When the junction between GaSb and AlₓGa₁₋ₓSb (x = 0.5625) on GaSb(001) is calculated with HSE06+SOC, the electron barrier from the first layer into the second is 0.392 eV, the hole barrier from the first layer into the second is 0.251 eV, the calculated first layer's gap is 0.589 eV and the calculated second layer's gap is 1.232 eV.